DFT results

When Sr₄MnSn₃O₁₂ (strontium manganese tin oxide) (Im-3m, No. 229) is calculated with r²SCAN+U, the ∂E_g/∂p is 49.7 meV/GPa, the calculated band gap volume deformation potential is -8.46 eV, the slope of ln(magnetic moment) vs. ln(volume) is 0.60 and the inverse volume compressibility is 170 GPa.

When RbK₂TcO₄ (rubidium potassium technetium oxide) (I-42m, No. 121) is calculated with r2SCAN meta-GGA, the ∂E_g/∂p is 17.7 meV/GPa, the calculated band gap volume deformation potential is -0.54 eV, the calculated rate of change of the minimum vertical gap with the natural logarithm of volume is -0.79 eV and the inverse volume compressibility is 30.5 GPa.

We ran r²SCAN+U on AgMo₃O₁₄P₂ (P2₁/m, No. 11) and found that its ∂E_g/∂p is -21.0 meV/GPa, its calculated band gap volume deformation potential is 1.21 eV, its calculated rate of change of the minimum vertical gap with the natural logarithm of volume is 1.20 eV, its slope of ln(magnetic moment) vs. ln(volume) is 0.08 and its inverse volume compressibility is 57.5 GPa.

We ran r²SCAN+rVV10 on MgCdSe₂ (magnesium cadmium selenide) (I-42d, No. 122) and found that its ∂E_g/∂p is 65.4 meV/GPa, its calculated band gap volume deformation potential is -3.42 eV, its calculated rate of change of the minimum vertical gap with the natural logarithm of volume is -3.42 eV and its inverse volume compressibility is 52.2 GPa.